Mg3PdGa (Pm); r2SCAN; Re εr at 633 nm wavelength: -18; imaginary part of the dielectric function at 633 nm: 26